{"compound": "Ca2MgO3", "space_group": "P-3m1", "method": "HSE06", "electronic permittivity": 3.31, "refractive index": 1.82, "birefringence": 0.001, "reflectance below the gap": 0.085, "electronic polarisability [Å³ per formula unit]": 7.64}
{"compound": "zinc-blende gallium phosphide", "space_group": "F-43m", "method": "B3LYP", "electronic permittivity": 9.19, "lowest optical vibration at Γ [cm⁻¹]": 348, "highest vibration at Γ, with the longitudinal shift [cm⁻¹]": 389, "observed": "electronic permittivity 9.08"}
{"compound": "pyrochlore-type scandium disilicate", "method": "r2SCAN0", "electronic permittivity": 3.69, "lowest optical vibration at Γ [cm⁻¹]": 37, "highest vibration at Γ, with the longitudinal shift [cm⁻¹]": 924}
{"compound": "SbBO3", "space_group": "Cc", "method": "HSE06", "electronic permittivity": 3.45, "refractive index": 1.86, "birefringence": 0.147, "reflectance below the gap": 0.090, "electronic polarisability [Å³ per formula unit]": 7.33}
{"compound": "ZrCrSr2O6", "space_group": "I4/m", "method": "HSE06", "electronic permittivity": 4.96, "refractive index": 2.23, "birefringence": 0.122, "reflectance below the gap": 0.145, "electronic polarisability [Å³ per formula unit]": 17.0}
{"compound": "AgLaSeS", "space_group": "R-3m", "method": "r2SCAN and r2SCAN+rVV10", "electronic permittivity": 7.27, "ionic permittivity": 9.86, "refractive index": 2.70, "birefringence": 0.028, "reflectance below the gap": 0.211, "electronic polarisability [Å³ per formula unit]": 16.3}
{"compound": "Zr3Y4O12", "space_group": "P-1", "method": "r²SCAN", "electronic permittivity": 4.21, "ionic permittivity": 14.7, "refractive index": 2.05, "birefringence": 0.056, "reflectance below the gap": 0.119, "electronic polarisability [Å³ per formula unit]": 31.1}
{"compound": "Zn4Cu2Sr9O14", "space_group": "C2/m", "method": "r²SCAN", "electronic permittivity": 3.92, "ionic permittivity": 8.60, "refractive index": 1.98, "birefringence": 0.056, "reflectance below the gap": 0.108, "electronic polarisability [Å³ per formula unit]": 52.5}
{"compound": "TlCrO3", "space_group": "Pnma", "method": "r2SCAN+U and HSE06", "electronic permittivity": 6.18, "ionic permittivity": 16.0, "refractive index": 2.49, "birefringence": 0.069, "reflectance below the gap": 0.182, "electronic polarisability [Å³ per formula unit]": 8.38}
{"compound": "Ba10Mg2Al2OsTa2W3O30", "space_group": "Immm", "method": "r2SCAN+U", "electronic permittivity": 6.33, "lowest optical vibration [cm⁻¹]": 60, "highest vibration at Γ, with the longitudinal shift [cm⁻¹]": 819, "largest principal Born charge of W [e]": 16.78, "largest principal refractive index": 2.97}
{"compound": "SnSrS3", "space_group": "Pnma", "method": "HSE06", "electronic permittivity": 6.67, "refractive index": 2.58, "birefringence": 0.221, "reflectance below the gap": 0.195, "electronic polarisability [Å³ per formula unit]": 17.9}
{"compound": "orthorhombic yttrium manganite", "space_group": "Pnma", "method": "r2SCAN+U and HSE06", "electronic permittivity": 4.92, "ionic permittivity": 12.3, "refractive index": 2.22, "birefringence": 0.085, "reflectance below the gap": 0.143, "electronic polarisability [Å³ per formula unit]": 7.69, "observed": "YMnO3 (hexagonal, P63cm): refractive index 4 (far infrared, 15 to 50 cm-1, far-infrared transmission)"}
{"compound": "BaZr2O5", "space_group": "C2/m", "method": "HSE06", "electronic permittivity": 3.88, "refractive index": 1.97, "birefringence": 0.030, "reflectance below the gap": 0.107, "electronic polarisability [Å³ per formula unit]": 14.3}
{"compound": "Na2Ho2B2TeO10", "space_group": "P21/c", "method": "HSE06", "electronic permittivity": 3.06, "refractive index": 1.75, "birefringence": 0.022, "reflectance below the gap": 0.074, "electronic polarisability [Å³ per formula unit]": 19.7}
{"compound": "ZnCuF5", "space_group": "P21/c", "method": "r2SCAN and HSE06", "electronic permittivity": 3.21, "ionic permittivity": 5.83, "refractive index": 1.79, "birefringence": 0.060, "reflectance below the gap": 0.080, "electronic polarisability [Å³ per formula unit]": 8.16}
{"compound": "brannerite-type magnesium metavanadate", "method": "r²SCAN", "electronic permittivity": 4.67, "lowest optical vibration at Γ [cm⁻¹]": 158, "highest vibration at Γ, with the longitudinal shift [cm⁻¹]": 1014}
{"compound": "Ti5CaO11", "space_group": "Pnma", "method": "HSE06", "electronic permittivity": 4.76, "refractive index": 2.18, "birefringence": 0.035, "reflectance below the gap": 0.138, "electronic polarisability [Å³ per formula unit]": 26.8}
{"compound": "Nb3Ti3Fe2Ba7KO24", "space_group": "R3m", "method": "PBEsol+U", "electronic permittivity": 6.15, "lowest optical vibration at Γ [cm⁻¹]": 25, "highest vibration at Γ, with the longitudinal shift [cm⁻¹]": 797, "mean frequency of the polar vibrations [cm⁻¹]": 27}
{"compound": "Ba3Co(CN)3", "space_group": "P63/m", "method": "HSE06", "electronic permittivity": 6.07, "refractive index": 2.46, "birefringence": 0.186, "reflectance below the gap": 0.178, "electronic polarisability [Å³ per formula unit]": 30.8}
{"compound": "V4CrMnO12", "space_group": "P1", "method": "HSE06", "electronic permittivity": 4.56, "refractive index": 2.14, "birefringence": 0.136, "reflectance below the gap": 0.131, "electronic polarisability [Å³ per formula unit]": 31.3}
{"compound": "Ba(OH)2·H2O", "space_group": "Pmc21", "method": "r2SCAN and r2SCAN+rVV10", "electronic permittivity": 2.73, "ionic permittivity": 5.20, "refractive index": 1.65, "birefringence": 0.064, "reflectance below the gap": 0.061, "electronic polarisability [Å³ per formula unit]": 7.24}
{"compound": "MnSe3O9", "space_group": "Cc", "method": "HSE06", "electronic permittivity": 2.92, "refractive index": 1.71, "birefringence": 0.050, "reflectance below the gap": 0.068, "electronic polarisability [Å³ per formula unit]": 19.1}
{"compound": "GeSiO4", "space_group": "I-4", "method": "r²SCAN", "electronic permittivity": 2.37, "ionic permittivity": 1.94, "refractive index": 1.54, "birefringence": 0.009, "reflectance below the gap": 0.045, "electronic polarisability [Å³ per formula unit]": 6.87}
{"compound": "Li2SO4·H2O", "space_group": "P21", "method": "r²SCAN", "electronic permittivity": 2.19}
{"compound": "CoVO3", "space_group": "P-1", "method": "r2SCAN+U and HSE06", "electronic permittivity": 5.74, "ionic permittivity": 13.0, "refractive index": 2.40, "birefringence": 0.293, "reflectance below the gap": 0.169, "electronic polarisability [Å³ per formula unit]": 7.36}
{"compound": "Mn2F7", "space_group": "C2/c", "method": "r2SCAN+U+rVV10 shifted to the HSE06 gap", "electronic permittivity": 14.0, "birefringence at long wavelengths": 4.206, "birefringence at 589 nm": 1.814, "onset of direct absorption at 1 per μm [eV]": 0.57}
{"compound": "calcite-type AlBO3", "space_group": "R-3c", "method": "r²SCAN", "electronic permittivity": 3.04, "ionic permittivity": 5.13, "refractive index": 1.74, "birefringence": 0.073, "reflectance below the gap": 0.073, "electronic polarisability [Å³ per formula unit]": 3.82}
{"compound": "Ba2NaIO6", "space_group": "Fm-3m", "method": "r²SCAN", "electronic permittivity": 3.39, "ionic permittivity": 9.22, "refractive index": 1.84, "birefringence": 0.000, "reflectance below the gap": 0.088, "electronic polarisability [Å³ per formula unit]": 15.4}
{"compound": "AlMnLa3S7", "space_group": "P63", "method": "r2SCAN and HSE06", "electronic permittivity": 6.09, "ionic permittivity": 12.3, "refractive index": 2.47, "birefringence": 0.004, "reflectance below the gap": 0.179, "electronic polarisability [Å³ per formula unit]": 41.5}
{"compound": "BaV6O11", "space_group": "Cmcm", "method": "r2SCAN+U and HSE06", "electronic permittivity": 6.57, "ionic permittivity": 14.4, "refractive index": 2.56, "birefringence": 0.345, "reflectance below the gap": 0.192, "electronic polarisability [Å³ per formula unit]": 30.4}
{"compound": "Ti7O13", "space_group": "P-1", "method": "HSE06", "electronic permittivity": 6.43, "refractive index": 2.54, "birefringence": 0.508, "reflectance below the gap": 0.189, "electronic polarisability [Å³ per formula unit]": 32.8}
{"compound": "ye'elimite (Ca4Al6O12(SO4))", "space_group": "I-43m", "method": "HSE06", "electronic permittivity": 2.48, "refractive index": 1.57, "birefringence": 0.000, "reflectance below the gap": 0.050, "electronic polarisability [Å³ per formula unit]": 29.5, "observed": "Ca4Al6O12(SO4) (phase not stated): refractive index 1.568 (at 589 nm, only one index listed)"}